r2SCAN+rVV10 run on Al₅CuTe₈ (space group C2) finished: elastic constant (C44) = 30.7 GPa, elastic constant (C55) = 14.4 GPa, elastic constant (C66) = 30.7 GPa, elastic constant (C15) = -0.2 GPa, elastic constant (C25) = 0.0 GPa, elastic constant (C35) = 0.1 GPa
r2SCAN run on CuPd₅Mg₆ (space group Immm) finished: elastic constant (C11) = 166 GPa, elastic constant (C12) = 89.6 GPa, elastic constant (C13) = 40.2 GPa, elastic constant (C22) = 114 GPa, elastic constant (C23) = 89.5 GPa, elastic constant (C33) = 166 GPa
r2SCAN+U run on ZnNiHfO4 (space group Imma) finished: elastic constant (C44) = 83.0 GPa, elastic constant (C55) = 69.8 GPa, elastic constant (C66) = 51.8 GPa
r2SCAN+rVV10 run on SnZrSe₃ (space group C2/m) finished: elastic constant (C11) = 55.0 GPa, elastic constant (C12) = 18.1 GPa, elastic constant (C13) = 13.3 GPa, elastic constant (C22) = 87.1 GPa, elastic constant (C23) = 19.8 GPa, elastic constant (C33) = 39.3 GPa